Computed values

RbTbTe₂ (rubidium terbium telluride) (R3̄m) / r2SCAN+rVV10 / electrons per atom (filled shells, Rb 4p): 6.0 / band centre from the valence band top (filled shells, Rb 4p): -11.19 eV / electrons per atom (filled shells, Tb 5d): 1.8 / electrons per atom (filled shells, Te 5s): 1.7 / band centre from the valence band top (filled shells, Te 5s): -10.06 eV / electrons per atom (filled shells, Te 5p): 4.8
Ce₂UNpN₄ (cerium uranium neptunium nitride) (P2/m) / r2SCAN / electrons per atom (filled shells, Ce 5d): 1.8 / band centre from the Fermi level (filled shells, Ce 5d): -2.52 eV / electrons per atom (filled shells, Ce 4f): 1.0 / band centre from the Fermi level (filled shells, Ce 4f): -0.81 eV / electrons per atom (filled shells, U 6d): 1.9 / band centre from the Fermi level (filled shells, U 6d): -3.53 eV
FeAuBr₅ (iron gold bromide) (C2/c) / r2SCAN+U+rVV10 / electrons per atom (filled shells, Fe 3d): 6.0 / band centre from the Fermi level (filled shells, Fe 3d): -6.39 eV / electrons per atom (filled shells, Au 5d): 9.4 / band centre from the Fermi level (filled shells, Au 5d): -3.72 eV / electrons per atom (filled shells, Br 4p): 5.4 / band centre from the Fermi level (filled shells, Br 4p): -2.60 eV
SrIr2In3 (Cmcm) / r2SCAN / electrons per atom (filled shells, Ir 5d): 8.2 / band centre from the Fermi level (filled shells, Ir 5d): -2.39 eV / electrons per atom (filled shells, In 5s): 1.2 / band centre from the Fermi level (filled shells, In 5s): -6.09 eV / electrons per atom (filled shells, In 5p): 2.2 / band centre from the Fermi level (filled shells, In 5p): -3.28 eV